We ran r2SCAN+rVV10 on glassy Ti0.62Ba0.19Si0.12Bi0.07O1.775 (remark: a learned potential made the glass) and found that its Cahill minimum lattice thermal conductivity at 300 K is 0.91 W m-1 K-1, its high-temperature amorphous limit of thermal conductivity (Cahill–Pohl) is 1.0 W m-1 K-1, its longitudinal sound velocity is 5.05 km/s and its transverse sound velocity vt is 2.64 km/s.
When amorphous Al68Si32 oxynitride with 31% N is calculated with r2SCAN+rVV10 (remark: a learned potential made the glass), the Cahill minimum lattice thermal conductivity at 300 K is 1.5 W m-1 K-1, the high-temperature amorphous limit of thermal conductivity (Cahill–Pohl) is 2.0 W m-1 K-1, the longitudinal sound velocity is 8.47 km/s and the transverse sound velocity vt is 4.72 km/s.
When glassy AlBaSrOxNy (Al:Ba:Sr = 76:12:12, O:N = 69:31) is calculated with r2SCAN+rVV10 (remark: a learned potential made the glass), the Cahill minimum lattice thermal conductivity at 300 K is 1.1 W m-1 K-1, the high-temperature amorphous limit of thermal conductivity (Cahill–Pohl) is 1.3 W m-1 K-1, the longitudinal sound velocity is 6.52 km/s and the transverse sound velocity vt is 3.53 km/s.
We ran r2SCAN+rVV10 on glassy Ag0.05As0.37S0.58 (remark: a learned potential made the glass; its conductivities tend to be high) and found that its Cahill minimum lattice thermal conductivity at 300 K is 0.36 W m-1 K-1, its high-temperature amorphous limit of thermal conductivity (Cahill–Pohl) is 0.37 W m-1 K-1, its longitudinal sound velocity is 2.74 km/s and its transverse sound velocity vt is 1.47 km/s.
We ran r2SCAN+rVV10 on glassy Nb0.58Ti0.27Ga0.15O2.215 (remark: a learned potential made the glass) and found that its Cahill minimum lattice thermal conductivity at 300 K is 0.91 W m-1 K-1, its high-temperature amorphous limit of thermal conductivity (Cahill–Pohl) is 1.0 W m-1 K-1, its longitudinal sound velocity is 4.88 km/s and its transverse sound velocity vt is 2.68 km/s.
When glassy Hf0.56Ti0.44O2 is calculated with r2SCAN+rVV10 (remark: a learned potential made the glass), the Cahill minimum lattice thermal conductivity at 300 K is 0.98 W m-1 K-1, the high-temperature amorphous limit of thermal conductivity (Cahill–Pohl) is 1.1 W m-1 K-1, the longitudinal sound velocity is 4.98 km/s and the transverse sound velocity vt is 2.66 km/s.
We ran r2SCAN+rVV10 on glassy Si0.85Y0.15O1.925 (remark: a learned potential made the glass) and found that its Cahill minimum lattice thermal conductivity at 300 K is 1.0 W m-1 K-1, its high-temperature amorphous limit of thermal conductivity (Cahill–Pohl) is 1.2 W m-1 K-1, its longitudinal sound velocity is 5.73 km/s and its transverse sound velocity vt is 3.41 km/s.
When glassy Hf0.77Al0.23O1.885 is calculated with r2SCAN+rVV10 (remark: a learned potential made the glass), the Cahill minimum lattice thermal conductivity at 300 K is 0.97 W m-1 K-1, the high-temperature amorphous limit of thermal conductivity (Cahill–Pohl) is 1.1 W m-1 K-1, the longitudinal sound velocity is 4.91 km/s and the transverse sound velocity vt is 2.66 km/s.
We ran r2SCAN+rVV10 on glassy Ge0.32Si0.26Ti0.22Ta0.2O2.1 (remark: a learned potential made the glass) and found that its Cahill minimum lattice thermal conductivity at 300 K is 0.82 W m-1 K-1, its high-temperature amorphous limit of thermal conductivity (Cahill–Pohl) is 0.89 W m-1 K-1, its longitudinal sound velocity is 4.36 km/s and its transverse sound velocity vt is 2.52 km/s.
When glassy Hf0.51Zr0.4Sr0.09O1.91 is calculated with r2SCAN+rVV10 (remark: a learned potential made the glass), the Cahill minimum lattice thermal conductivity at 300 K is 0.94 W m-1 K-1, the high-temperature amorphous limit of thermal conductivity (Cahill–Pohl) is 1.1 W m-1 K-1, the longitudinal sound velocity is 5.11 km/s and the transverse sound velocity vt is 2.66 km/s.
When amorphous Hf76Al12Zr12 oxide is calculated with r2SCAN+rVV10 (remark: a learned potential made the glass), the Cahill minimum lattice thermal conductivity at 300 K is 0.96 W m-1 K-1, the high-temperature amorphous limit of thermal conductivity (Cahill–Pohl) is 1.1 W m-1 K-1, the longitudinal sound velocity is 4.93 km/s and the transverse sound velocity vt is 2.62 km/s.
We ran r2SCAN+rVV10 on glassy Ge0.2Sb0.27Se0.53 (remark: a learned potential made the glass; its conductivities tend to be high) and found that its Cahill minimum lattice thermal conductivity at 300 K is 0.28 W m-1 K-1, its high-temperature amorphous limit of thermal conductivity (Cahill–Pohl) is 0.28 W m-1 K-1, its longitudinal sound velocity is 2.34 km/s and its transverse sound velocity vt is 1.27 km/s.
When glassy C-H (15 at.% H, balance C, density 2.180 g/cm³) is calculated with r2SCAN+rVV10 (remark: a learned potential made the glass), the Cahill minimum lattice thermal conductivity at 300 K is 1.9 W m-1 K-1, the high-temperature amorphous limit of thermal conductivity (Cahill–Pohl) is 3.6 W m-1 K-1, the longitudinal sound velocity is 11.7 km/s and the transverse sound velocity vt is 6.79 km/s.
We ran r2SCAN+rVV10 on glassy Ga0.51Si0.29W0.2O1.945 (remark: a learned potential made the glass) and found that its Cahill minimum lattice thermal conductivity at 300 K is 0.71 W m-1 K-1, its high-temperature amorphous limit of thermal conductivity (Cahill–Pohl) is 0.76 W m-1 K-1, its longitudinal sound velocity is 3.79 km/s and its transverse sound velocity vt is 2.19 km/s.
We ran r2SCAN+rVV10 on glassy As0.25Te0.49Se0.26 (remark: a learned potential made the glass; its conductivities tend to be high) and found that its Cahill minimum lattice thermal conductivity at 300 K is 0.24 W m-1 K-1, its high-temperature amorphous limit of thermal conductivity (Cahill–Pohl) is 0.24 W m-1 K-1, its longitudinal sound velocity is 2.15 km/s and its transverse sound velocity vt is 1.13 km/s.
We ran r2SCAN+rVV10 on glassy Ge0.2As0.2Te0.27Se0.33 (remark: a learned potential made the glass; its conductivities tend to be high) and found that its Cahill minimum lattice thermal conductivity at 300 K is 0.26 W m-1 K-1, its high-temperature amorphous limit of thermal conductivity (Cahill–Pohl) is 0.26 W m-1 K-1, its longitudinal sound velocity is 2.26 km/s and its transverse sound velocity vt is 1.23 km/s.
We ran r2SCAN+rVV10 on glassy In0.82Mg0.18O1.41 (remark: a learned potential made the glass) and found that its Cahill minimum lattice thermal conductivity at 300 K is 0.92 W m-1 K-1, its high-temperature amorphous limit of thermal conductivity (Cahill–Pohl) is 1.0 W m-1 K-1, its longitudinal sound velocity is 5.11 km/s and its transverse sound velocity vt is 2.56 km/s.
We ran r2SCAN+rVV10 on glassy Si0.57Y0.27Al0.16O1.785 (remark: a learned potential made the glass) and found that its Cahill minimum lattice thermal conductivity at 300 K is 1.1 W m-1 K-1, its high-temperature amorphous limit of thermal conductivity (Cahill–Pohl) is 1.2 W m-1 K-1, its longitudinal sound velocity is 5.76 km/s and its transverse sound velocity vt is 3.24 km/s.
When glassy SiCaYOxNy (Si:Ca:Y = 72:17:11, O:N = 80:20) is calculated with r2SCAN+rVV10 (remark: a learned potential made the glass), the Cahill minimum lattice thermal conductivity at 300 K is 1.1 W m-1 K-1, the high-temperature amorphous limit of thermal conductivity (Cahill–Pohl) is 1.4 W m-1 K-1, the longitudinal sound velocity is 6.43 km/s and the transverse sound velocity vt is 3.64 km/s.
We ran r2SCAN+rVV10 on glassy Zn0.45In0.39W0.16O1.515 (remark: a learned potential made the glass) and found that its Cahill minimum lattice thermal conductivity at 300 K is 0.83 W m-1 K-1, its high-temperature amorphous limit of thermal conductivity (Cahill–Pohl) is 0.90 W m-1 K-1, its longitudinal sound velocity is 4.49 km/s and its transverse sound velocity vt is 2.22 km/s.
We ran r2SCAN+rVV10 on glassy In0.52Zn0.36Sn0.12O1.38 (remark: a learned potential made the glass) and found that its Cahill minimum lattice thermal conductivity at 300 K is 0.91 W m-1 K-1, its high-temperature amorphous limit of thermal conductivity (Cahill–Pohl) is 1.0 W m-1 K-1, its longitudinal sound velocity is 5.01 km/s and its transverse sound velocity vt is 2.52 km/s.
We ran r2SCAN+rVV10 on amorphous Hf74Al26 oxynitride with 34% N (remark: a learned potential made the glass) and found that its Cahill minimum lattice thermal conductivity at 300 K is 0.98 W m-1 K-1, its high-temperature amorphous limit of thermal conductivity (Cahill–Pohl) is 1.1 W m-1 K-1, its longitudinal sound velocity is 5.06 km/s and its transverse sound velocity vt is 2.70 km/s.
We ran r2SCAN+rVV10 on amorphous B47N29Si24 at 2.443 g/cm³ (remark: a learned potential made the glass) and found that its Cahill minimum lattice thermal conductivity at 300 K is 1.6 W m-1 K-1, its high-temperature amorphous limit of thermal conductivity (Cahill–Pohl) is 2.3 W m-1 K-1, its longitudinal sound velocity is 9.53 km/s and its transverse sound velocity vt is 5.54 km/s.
When amorphous Si72Y28 oxynitride with 23% N is calculated with r2SCAN+rVV10 (remark: a learned potential made the glass), the Cahill minimum lattice thermal conductivity at 300 K is 1.1 W m-1 K-1, the high-temperature amorphous limit of thermal conductivity (Cahill–Pohl) is 1.3 W m-1 K-1, the longitudinal sound velocity is 6.31 km/s and the transverse sound velocity vt is 3.51 km/s.
When glassy La0.79Zr0.21O1.605 is calculated with r2SCAN+rVV10 (remark: a learned potential made the glass), the Cahill minimum lattice thermal conductivity at 300 K is 0.72 W m-1 K-1, the high-temperature amorphous limit of thermal conductivity (Cahill–Pohl) is 0.78 W m-1 K-1, the longitudinal sound velocity is 4.53 km/s and the transverse sound velocity vt is 2.28 km/s.
We ran r2SCAN+rVV10 on amorphous C62Si38 at 2.324 g/cm³ (remark: a learned potential made the glass) and found that its Cahill minimum lattice thermal conductivity at 300 K is 1.5 W m-1 K-1, its high-temperature amorphous limit of thermal conductivity (Cahill–Pohl) is 2.1 W m-1 K-1, its longitudinal sound velocity is 9.52 km/s and its transverse sound velocity vt is 5.78 km/s.
When glassy In0.46Ga0.37Sn0.17O1.58 is calculated with r2SCAN+rVV10 (remark: a learned potential made the glass), the Cahill minimum lattice thermal conductivity at 300 K is 0.92 W m-1 K-1, the high-temperature amorphous limit of thermal conductivity (Cahill–Pohl) is 1.0 W m-1 K-1, the longitudinal sound velocity is 4.93 km/s and the transverse sound velocity vt is 2.52 km/s.